DFT results

- FeCo (R-3m): MACE-MPA-0 (machine-learned potential) cell volume (hexagonal axes) 69.49 Å³, number of formula units Z 3